Computed values

Crystal & Symmetry & Case & Method & Remark & Result \\
\hline
SnGe$_{11}$ & P31m & neutral tin-on-germanium antisite (SnGe) (site 1 of 5), Ge-rich limit, 36-atom supercell & DFT-PBEsol & doubtful & ΔE$_f$ -0.33 eV \\
Pu$_2$RbF$_7$ & Cmmm & - & r2SCAN+U & - & convex hull distance ΔE$_{hull}$ 82 meV per atom; ρ 5.86 g/cm^3 \\
ZnSrBaAs$_2$ & Cmc2$_1$ & - & PET-OMat-S (machine-learned potential) & without LO-TO splitting & top zone-centre optical mode 178 1/cm \\
Fd-3m LaNi2(111) on P6/mmm SrPd5(10-10) & - & - & r2SCAN+rVV10 & - & shortest distance across the interface 2.50 angstrom; work function of LaNi$_2$ minus that of SrPd$_5$ -2.04 eV \\
Co$_4$TaYB$_4$ & P4/mmm & neutral boron-site vacancy (VB) (5-fold site), 40-atom cell, chemical potentials of the pure elements & PET-OMat-S (machine-learned potential) & - & ΔE$_f$ 2.74 eV \\
Cu$_2$YLiP$_2$ & P$\bar{3}$m1 & - & r2SCAN + SOC & The undoped crystal's own electrons and holes change the coefficient by 10 μV/K or more up to 10²⁰ per cm³ at 300 K, up to 10²¹ at 600 K and up to 10²¹ at 900 K, and the second set's often at heavier doping and lower temperature too. Those values, of which some even have their sign reversed, hang on the overlap, and on giving electrons and holes the same relaxation time. r2SCAN can close a real gap. HSE06 gives these bands no gap & thermopower of the undoped material at 300 K assuming DOS-proportional scattering -7 μV/K; thermopower of the undoped material at 600 K assuming DOS-proportional scattering -12 μV/K; thermopower of the undoped material at 900 K assuming DOS-proportional scattering -13 μV/K \\
Zr2NiAu3Al2 & P3m1 & - & DFT-r2SCAN & - & average net Bader charge per Zr atom 1.75 e; average net Bader charge per Ni atom -1.13 e; average net Bader charge per Au atom -1.84 e; average net Bader charge per Al atom 1.57 e \\
Bi$_2$Au$_2$Ag$_3$ & C2/m & - & DFT-r2SCAN & - & theoretical band gap in the presence of spin-orbit coupling 0.00 eV \\
Fe2P-type Pt$_2$Ge & P$\bar{6}$2m & - & r2SCAN+D3 & - & ΔH$_f$ -0.37 eV atom⁻¹ \\
VTiCa$_2$O$_6$ & P2$_1$/c & - & r2SCAN+U & - & effective mass of holes at 6° to the ab-plane normal 3.3 m0; m$_h$ at 6° to [100] 5.8 m0; hole effective mass along b 8.3 m0 \\
Sc$_6$AsSe$_5$ & C2/m & - & DFT-r2SCAN & - & Sc 3d orbital occupancy per atom 1.9; centre of gravity of the occupied Sc 3d states with respect to the Fermi energy -3.25 eV; As 4s orbital occupancy per atom 1.5; centre of gravity of the occupied As 4s states with respect to the Fermi energy -12.04 eV; As 4p orbital occupancy per atom 4.0; centre of gravity of the occupied As 4p states with respect to the Fermi energy -3.82 eV \\
Cr$_6$Ti$_7$ & R$\bar{3}$m & (10$\bar{1}$1) surface, film 8.2 angstroms in thickness & DFT (LDA) & - & E$_{vac}$ − E$_F$ 3.67 eV \\
Zr$_4$CS & C2/m & - & DFT-r2SCAN & - & average net Bader charge per Zr atom 0.96 e; average net Bader charge per C atom -2.18 e; average net Bader charge per S atom -1.67 e \\
K$_2$Mn$_2$P$_2$O$_7$F$_2$ & Pbcn & - & r2SCAN+U & - & O 2p orbital occupancy per atom 5.1; centre of gravity of the occupied O 2p states with respect to the top of the valence band -4.26 eV; F 2p orbital occupancy per atom 5.7; centre of gravity of the occupied F 2p states with respect to the top of the valence band -4.47 eV \\
LaAu2(SO4)4 & C2/m & - & r2SCAN and HSE06 & - & static relative permittivity 7.2 \\
Ti5NbMn6 & Immm & - & r2SCAN + SOC & - & magnetic polarization J (spin only) 0.29 T \\